DFT results

## InVI3 in Pnma
r2SCAN+U+rVV10 results
E(lowest non-altermagnetic order) − E(lowest altermagnetic order): -0.7 meV per magnetic atom